Computed values

| crystal | symmetry | method | remark | result |
|---|---|---|---|---|
| Ba16SbP7O24N8 | Cm | r2SCANh | - | volume of the unit cell 1833 Å³; number of atoms in the cell 112 |
| silver mercury indium selenide AgHg2InSe4 | I-4 | r2SCAN+rVV10 | - | volume of the unit cell (Z = 2) 452.5 Å³; volume per atom 28.28 Å³ |
| lutetium titanium oxide Lu2TiO5 | Pnma | r²SCAN | - | volume of the unit cell 409.0 Å³; number of atoms in the cell 32 |
| Pt2CdCu | P4mm | r2SCAN-L | - | volume of the unit cell 62.75 Å³; number of formula units Z 1 |
| Cu2GeHgS2Te2 | Fmm2 | SG4 | - | volume of the unit cell (Z = 4) 750.6 Å³ |
| CoSnF6 | R-3 | PBEsol | - | volume of the unit cell (hexagonal axes) 326.3 Å³; number of atoms in the cell 24 |
| ScCuCoGa | F-43m | HSE06 | doubtful: a missing or small moment may come from starting with too little spin, or none | volume of the unit cell 222.0 Å³; number of formula units Z 4 |
| As2GaIn3Sb2 | R3m | SevenNet-l3i5 (machine-learned potential) | - | volume of the unit cell (hexagonal axes, 48 atoms) 1512 Å³ |
| epsilon-lutetium sesquisulfide | - | MACE-MPA-0+D3(BJ) (machine-learned potential) | - | volume of the unit cell (hexagonal axes, Z = 6) 688.6 Å³ |
| CaNiSn intermetallic | P4/nmm | PBEsol | - | volume of the unit cell (6 atoms) 130.8 Å³; volume per atom 21.81 Å³ |
| yttrium platinum telluride Y4PtTe3 | Cmmm | r²SCAN | - | volume of the unit cell (16 atoms) 459.6 Å³ |
| dysprosium scandium indium oxide Dy2ScInO | P4/mmm | HSE06 | - | volume of the unit cell (5 atoms) 102.6 Å³; volume per atom 20.53 Å³ |